Calculated properties

Q: What does r2SCAN give for Sr₄Au₃Sn in Pmm2?
A: The resistivity times mean free path along worst axis is 45.0 ×10⁻¹⁶ Ω m².

Q: What does r2SCAN+U+rVV10 give for Tl3CoBr6 in Cmc21?
A: The resistivity times mean free path along worst axis is 133 ×10⁻¹⁶ Ω m² and the spin polarisation of current is 38 %.

Q: What does r2SCAN+rVV10 give for CaY₂Te₃ in P-3m1?
A: The resistivity times mean free path along worst axis is 107 ×10⁻¹⁶ Ω m².

Task: estimate the r2SCAN result for Ta₅Mo in C2/m.
Answer: resistivity times mean free path along worst axis 10.7 ×10⁻¹⁶ Ω m²

Task: estimate the r2SCAN result for SmRhGe in Pnma.
Answer: resistivity times mean free path along worst axis 25.5 ×10⁻¹⁶ Ω m²

Task: estimate the r2SCAN result for Sr₂Al₃Sn in R-3m.
Answer: resistivity times mean free path along worst axis 17.9 ×10⁻¹⁶ Ω m²

Q: What does r2SCAN give for SrPd4Zn6 in P-6m2?
A: The resistivity times mean free path along worst axis is 12.3 ×10⁻¹⁶ Ω m².

Task: estimate the r2SCAN result for La₆Ru₃Au in P2₁/m.
Answer: resistivity times mean free path along worst axis 40.5 ×10⁻¹⁶ Ω m²